CoFe₄Ge₂ (R3̄m, no. 166) by GGA-PBEsol -> current weighted mean free path at 300 K 6.5 nm, currents spin polarisation towards the majority 45 %
Pt₅Co (P4/mmm, no. 123) by GGA-PBEsol -> current weighted mean free path at 300 K 6.8 nm, currents spin polarisation towards the majority 27 %